Simulation summary

Calculations on monoclinic KBaNbSe4 [P2_1/m] with r2SCAN+rVV10 yield a mean Bader charge (K) of 0.84 e, a mean Bader charge (Ba) of 1.47 e, a mean Bader charge (Nb) of 1.67 e and a mean Bader charge (Se) of -0.99 e.

Calculations on hexagonal Y6SnSb2 [P-62m] with r2SCAN+rVV10 yield a mean Bader charge (Y) of 1.21 e, a mean Bader charge (Sn) of -2.74 e and a mean Bader charge (Sb) of -2.26 e.

Calculations on rhombohedral Sc4PdAg2Al [R-3m] with DFT (r2SCAN) yield a mean Bader charge (Sc) of 1.51 e, a mean Bader charge (Pd) of -1.96 e, a mean Bader charge (Ag) of -1.51 e and a mean Bader charge (Al) of -1.08 e.

Calculations on orthorhombic MgInBr3 [Pnma] with r2SCAN+rVV10 yield a mean Bader charge (Mg) of 1.71 e, a mean Bader charge (In) of 0.74 e and a mean Bader charge (Br) of -0.82 e.